DFT results

When Ti4O5 (100) (I4/m) on a BPO4 (100) (I-4) substrate is calculated with r2SCAN+rVV10 (remark: this method failed a lab check: work of separation), the ideal work of separation (W_sep) is 1.80 J/m^2.
We ran r2SCAN+rVV10 on CdZnCr2Hf4 (space group Pmmm) (1 + 1 superlattice) and found that its cell volume per atom is 17.8 Å^3/atom.
We ran r2SCAN+rVV10 on CdNa4P2 (space group R-3m) (at 300 K) and found that its κ_L,a is 2.6 W m⁻¹ K⁻¹, its b-axis lattice thermal conductivity is 2.6 W m⁻¹ K⁻¹ and its κ_L,c is 2.3 W m⁻¹ K⁻¹.
When the O-C pair (O_{i}–C_{Si}) in α-quartz SiO2 is calculated with HSE06 hybrid DFT (remark: C_Si–O_i(-2) is lower with its parts further apart), the transition level (0/−2) above E_v is 4.81 eV and the transition level (0/−2) below E_c is 2.97 eV.
When TaSb2 (20-1) (C2/m) on a PtGe2 (010) (Pnnm) substrate is calculated with r2SCAN+rVV10, the ideal work of separation (W_sep) is 1.67 J/m^2, the shortest film–substrate distance is 2.56 Å and the contact potential difference is 0.31 eV.
When the (0 1 0) face of NbNpBa2O6 (space group C2/m) is calculated with r2SCAN meta-GGA, the electron work function is 3.10 eV.
We ran r2SCAN meta-GGA on FeIr9Cu2 (space group P4/mmm) and found that its net spin moment is 0.40 μ_B/atom.
We ran HSE06 hybrid DFT on Al2AgLiS4 (space group I-42m) and found that its calculated largest E_g near the Fermi energy is 3.468 eV and its calculated energy gap between occupied and unoccupied states is 3.468 eV.
We ran r2SCAN meta-GGA on Co2NiPt6 (space group Fmmm) and found that its d(log moment)/d(log volume) is 0.38 and its B is 242 GPa.
When a neutral Fe vacancy defect in FeBa3N3 (space group P63/m) (Fe-rich) is calculated with r2SCAN meta-GGA, the formation energy is 3.42 eV.
We ran DFT (PBEsol) on the (1 0 1) face of AlCr5 (space group P4/mmm) (5.5 Å film) (remark: doubtful) and found that its electron work function is 3.99 eV.
We ran r2SCAN meta-GGA on Rh4Cr3Mo (space group I4/mmm) and found that its N_4d(E_F) of Mo in states/(eV·Mo atom) is 0.94, its N_3d(E_F) of Cr in states/(eV·Cr atom) is 0.80 and its N_4d(E_F) of Rh in states/(eV·Rh atom) is 0.51.
We ran r2SCAN+U on NiCdP2O7 (space group C2) and found that its maximum local moment m_max is 1.76 μB, its magnetization is 0.00 T and its E(lowest non-FM order) − E(FM) is -3 meV per magnetic atom.
We ran r2SCAN meta-GGA on Sn7TiO16 (space group Immm) and found that its percentage change in lattice constant a for a volume change of 1% is 0.40, its percentage b-axis strain at 1% volumetric strain is 0.41 and its percentage lattice strain Δc/c at 1% volume dilatation is 0.18.
When C6H6CdCl2N4 (space group P21/c) is calculated with r2SCAN+rVV10, the hole effective mass at 3° from the a axis is 10 m₀ and the hole effective mass at 3° from the c* axis is 34 m₀.
We ran r2SCAN+rVV10 with HSE06 band edges on Se-site As in SbSe2 (space group C2/m) (site 4i at 0.39 0 0.93, in the growth that favours it most) and found that its formation energy in the -1 charge state with the Fermi level at the valence band maximum is 1.45 eV.
When mobile holes (h⁺) in Mg3Ba2H10 (space group C2/m) is calculated with HSE06 + spin-orbit coupling, the Seebeck coefficient at 300 K and a carrier concentration of 1e+18 cm⁻³ is 657 μV/K, the Seebeck coefficient at 300 K and a carrier concentration of 1e+19 cm⁻³ is 459 μV/K, the Seebeck coefficient at 300 K and a carrier concentration of 1e+20 cm⁻³ is 264 μV/K and the Seebeck coefficient at 300 K and a carrier concentration of 1e+21 cm⁻³ is 87 μV/K.
When a neutral Pt vacancy (site 2 of 3) in La2Pt4Ga3Al (space group P-4m2) (30-atom cell) is calculated with r2SCAN meta-GGA, the density of states within about 0.4 eV of the Fermi energy is 0.597 states/eV per atom.
When Sc5RbSe8 (space group C2/m) is calculated with r2SCAN+rVV10 shifted to the HSE06 gap, the 589 nm refractive index for polarization 14° off the c-axis is 2.90, the n (λ = 589 nm, E at 28° to a) is 3.01 and the refractive index along the b axis at 589 nm is 3.12.
When ScTiCo2 (space group Fm-3m) is calculated with r2SCAN meta-GGA, the magnetization is 0.21 T and the spin polarization of the density of states at the Fermi level is 75 %.
We ran r2SCAN meta-GGA on Mg4S2SeTe (space group P-4m2) and found that its elastic stiffness coefficient c13 is 44.44 GPa, its elastic stiffness coefficient c33 is 60.39 GPa, its elastic stiffness coefficient c44 is 25.35 GPa, its Voigt-Reuss-Hill Poisson ratio ν_VRH is 0.343, its polycrystalline longitudinal sound velocity is 5.053 km/s and its transverse acoustic velocity v_T in polycrystalline form is 2.471 km/s.
We ran r2SCAN with HSE06 band edges on the Cu self-interstitial in Cu2SiSe3 (space group Cc) (in the growth that favours it most) (remark: further charges may be stable) and found that its formation energy in the +1 charge state with the Fermi level at the valence band maximum is 0.62 eV, its formation energy in the 0 charge state with the Fermi level at the valence band maximum is 1.86 eV and its formation energy in the -1 charge state with the Fermi level at the valence band maximum is 3.08 eV.
When Ba3B2N4 (space group P212121) is calculated with r2SCAN meta-GGA, the highest electromechanical coupling k² in the thickness-shear mode is 1.2 %, the maximum clamped-film piezoelectric constant e_31,f is 0.24 C/m² and the maximum harvesting FOM (e_31,f)²/(ε_0ε_r) is 0.42 GPa.
When FeAs2 (001) (Pnnm) grown on CaWO4 (101) (I41/a) is calculated with r2SCAN+rVV10 with HSE06 band edges, the valence band discontinuity ΔE_v (positive if higher in FeAs2) is 3.05 eV and the conduction band discontinuity ΔE_c (positive if higher in FeAs2) is -1.21 eV.